Crystal	Symmetry	System	Theory	Remark	Result
Sr7CaPt2O12	R32	-	r2SCAN	signs depend on the cell's orientation	Pockels tensor component r11 -0.40 pm/V; Pockels tensor component r41 0.07 pm/V
K2ScGaBr6	R-3	-	r²SCAN+rVV10	-	electron mass m* in the basal (ab) plane 1.8 mₑ; effective electron mass in the c direction 2.1 mₑ
Sc2NiGaO6	R3	-	r2SCAN	-	magnetic moment per atom 0.10 Bohr magnetons per atom
Na3LiTi2O6	C2/m	-	r2SCAN	-	⟨V_Bader⟩(Na) 7.5 Å³; ⟨V_Bader⟩(Li) 3.0 Å³; ⟨V_Bader⟩(Ti) 6.8 Å³; ⟨V_Bader⟩(O) 14.1 Å³
RbNaTcCl6	P-31c	-	r²SCAN+rVV10	-	m_e* 19.00 mₑ
bixbyite indium oxide	-	defect pair of substitutional molybdenum on the indium site and substitutional germanium on the indium site	HSE06	-	E(+4/+3) - E_VBM 1.41 eV; E_CBM - E(+4/+3) 1.20 eV
TiNb3Ir4	P4/mmm	-	PBEsol + spin-orbit coupling	-	plasma frequency along the a axis 6.3 eV; ω_p (E ∥ c) 4.5 eV
MnNi14Ga	Amm2	-	r2SCAN	-	magnetization 0.86 T; spin polarization of the density of states at the Fermi level -65 %
AuBiF6	Fm-3m	-	PBEsol	-	near-Fermi-level density of states (DOS, window half-width ≈ 0.2 eV) 0.435 states/eV per atom
CsZr18Se4S12	Cmm2	-	r2SCAN	-	ΔH_f -1.63 eV/atom
monolayer HfSe3 stacked on monolayer CdI2	-	-	HSE06 with r²SCAN's spin-orbit shift	-	calculated bandgap of the bottom layer 3.116 eV; calculated bandgap of the top layer 1.053 eV
Na2Zn9Al8	R-3m	-	r²SCAN, from the optical spectrum	-	ħω_p (Drude) 5.17 eV